Simulation summary

According to DFT (PBEsol), hexagonal Nb3Co3Ge2Si (No. 189) has an energy of formation of -0.55 eV per atom. At the DFT (PBE) level, hexagonal Os7Ir2Cu (No. 187) shows an energy of formation of 0.01 eV per atom. According to hybrid DFT (HSE06), orthorhombic lutetium scandate (No. 63) has an energy of formation of -3.62 eV per atom. According to DFT (PBEsol), ZrTa2C3 (I4/mmm) has an energy of formation of -0.77 eV per atom.